{"compound": "cubic potassium scandium ruthenium oxide K2ScRuO6", "space_group": "Fm-3m", "method": "r2SCAN", "conventional cell volume (Z = 4) [Å³]": 505.7}
{"compound": "triclinic HfWGeSiO8", "space_group": "P-1", "method": "PET-MAD-S 1.6 (machine-learned potential)", "conventional cell volume [Å³]": 121.5, "number of atoms in the cell": 12}
{"compound": "orthorhombic potassium indium fluoride KIn2F7", "space_group": "Cmmm", "method": "HSE06", "conventional cell volume [Å³]": 305.2, "number of atoms in the cell": 20, "volume per atom [Å³]": 15.26}
{"compound": "wurtzite indium arsenide", "method": "PBEsol", "conventional cell volume (4 atoms) [Å³]": 113.0}